Simulation summary

Calculations on rock salt neodymium monotelluride with hybrid DFT (HSE06) (remark: other calculations of this phase find no net moment) yield a net moment per formula unit of 3.27 μB.
Calculations on LaRhSn2 (space group Cmcm) with r²SCAN+rVV10 yield a net moment per formula unit of 0.00 μB.
Calculations on AgHfF5 (space group I-4) with DFT-PBEsol yield a net moment per formula unit of 0.00 μB.
With DFT (r2SCAN), we obtain for MgWPt6 (space group P4/mmm) a net moment per formula unit of 0.00 μB.
With DFT (r2SCAN), we obtain for SrCdAlF7 (space group C2/m) a net moment per formula unit of 0.00 μB.
Calculations on ZnMn15O4F24 (space group Cm) with r²SCAN+U (remark: the magnetic order is undecided) yield a net moment per formula unit of 5.00 μB.
With r²SCAN+rVV10, we obtain for MnI2·4H2O (space group P4/m) a net moment per formula unit of 0.00 μB.
With r²SCAN+rVV10, we obtain for barite-type potassium perchlorate a net moment per formula unit of 0.00 μB.
Calculations on LiCu5Si2 (space group P4/mmm) with DFT-PBEsol yield a net moment per formula unit of 0.00 μB.
Calculations on Cu2NiSiO5 (space group C2/m) with r²SCAN+U yield a net moment per formula unit of 0.00 μB.
Calculations on EuB12H12 (space group P31c) with DFT (r2SCAN) yield a net moment per formula unit of 7.0 μB.
Calculations on lithium vanadyl phosphate (space group Cmme) with r²SCAN+U (remark: the magnetic order is undecided) yield a net moment per formula unit of 0.00 μB.